First-principles data

crystal  symmetry  system  functional  remark  result
Pd2CrO6  P-1, No. 2  -  r2SCAN+rVV10  -  rms displacement of Pd along the a axis at 298 K 0.054 angstrom; root-mean-square displacement of palladium atoms along b at 298 K 0.081 angstrom; root-mean-square displacement of palladium along the c axis at 298 K 0.073 angstrom; rms displacement of Cr along the a axis at 298 K 0.064 angstrom; root-mean-square displacement of chromium atoms along b at 298 K 0.115 angstrom; root-mean-square displacement of chromium along the c axis at 298 K 0.106 angstrom
CuNi2(PO4)2  P21/c  at 600 K  r2SCAN+U  -  median free path of the heat carriers 24 nm; κ-weighted median phonon speed 3.1 km s⁻¹; median phonon scattering time for heat-carrying modes 7.1 ps
CdZnSSe  P3m1, No. 156  -  DFT-r2SCAN  -  lowest optical phonon frequency at Γ (imaginary shown as negative) 25.00 1/cm; average electronic part of the relative permittivity 5.909; directionally averaged long-wavelength refractive index 2.431
Cr4HfSe8  P-3m1, No. 164  -  mBEEF  doubtful: it includes the strain energy of another functional's geometry  E_f -0.8 eV/atom
FrGdW2O8  C2/c, No. 15  -  r2SCAN+U  -  net spin moment 0.0 μ_B/atom
AlGaAs (Al content 37.5%)/AlGaAs (Al content 25%) interface (substrate: GaAs(110))  -  -  HSE06 + spin-orbit coupling  -  CBO (Al0.25Ga0.75As − Al0.375Ga0.625As) -0.116 eV; VBO (Al0.375Ga0.625As − Al0.25Ga0.75As) -0.071 eV; calculated band gap of Al0.375Ga0.625As 1.811 eV; calculated band gap of Al0.25Ga0.75As 1.624 eV
CaC2-type YC2  -  paired C-on-Y and Y-on-C antisites, charge: 0  DFT-r2SCAN  ends as another defect, in which an exchanged atom lies far from the site that it was given  antisite pair formation energy (nearby sites) 7.03 eV
inverse spinel CuCo2O4  Imma, No. 74  -  r2SCAN+U  -  E_f -1.1 eV/atom
VMo4S4Se6  P3m1, No. 156  keeping the VSn4S4Se6 lattice  DFT (LDA)  -  net spin moment 0.1 μ_B/atom
MoMnB3  Cmcm, No. 63  -  DFT-r2SCAN  -  EFG V_zz (Mo) 4.50 ×10²¹ V/m²; (V_xx − V_yy)/V_zz at the Mo site 0.29; Mo quadrupolar coupling magnitude 2.40 MHz; highest zero-field quadrupole resonance frequency of the Mo nuclei 0.707 MHz; EFG V_zz (Mn) -2.52 ×10²¹ V/m²; (V_xx − V_yy)/V_zz at the Mn site 0.32
TiRhSi  Pnma  (101) surface, ending in TiSi over Ti  DFT-r2SCAN  -  direction-averaged surface stress (tensile positive) 1.3 N/m
P21/c Mg3P2O8(011) on P63mc GaN(11-20)  -  -  r2SCAN+rVV10 with HSE06 band edges  -  VBO (Mg3P2O8 − GaN) -2.56 eV; CBO (Mg3P2O8 − GaN) 1.48 eV